Simulation summary

formula	symmetry	system	functional	remark	surface energy per unit area [J/m2]	experiment
KMoPO5Cl	P4/nmm, No. 129	(1 0 0) slab, thickness t = 9.7 Å	DFT-LDA	doubtful: it includes the strain energy of another functional's geometry	0.67	-
Y2CuGe4O12	P-1, No. 2	(1 1 1) slab	r2SCAN meta-GGA	-	0.83	-
Ba2Sn(AsO4)2	R-3m	(10-11) surface	r2SCAN meta-GGA	perhaps lowered by a distortion	0.68	-
Ba3NbO6	P1, No. 1	(1 1 0) slab	r2SCAN meta-GGA	may be polar	0.59	-
Al	P4_132, No. 213	(0 0 1) slab, thickness t = 6.9 Å	DFT-LDA	doubtful: it includes the strain energy of another functional's geometry	1.03	Al (Fm-3m): mean surface energy 1.1 J/m² (300 K, approximate)
tetragonal Ta5Si3	-	(1 0 0) slab, top layer Ta, then Si	r2SCAN meta-GGA	-	2.83	-
PbBiTe4	R-3m	(01-15) surface	r2SCAN meta-GGA	-	0.31	-
ZrTi2S	Cmcm, No. 63	(0 4 1) slab	r2SCAN meta-GGA	-	1.97	-